formula & symmetry & functional & result \\
\hline
InCu$_3$Pd$_4$ & P4/mmm & r²SCAN & intraband plasma frequency 5.87 eV; √⟨v_F²⟩ 8.69 ×10⁵ m/s; resistivity–mean free path product (ρλ) 12.7 ×10⁻¹⁶ Ω m²; lowest plasma frequency ω$_p$ 5.62 eV; maximum plasma energy ħω_p 6.36 eV; ρ × λ (best axis) 10.4 ×10⁻¹⁶ Ω m² \\
PdCo$_4$Hf & F$\bar{4}$3m & r²SCAN & net magnetic moment μ 1.1 Bohr magnetons per atom \\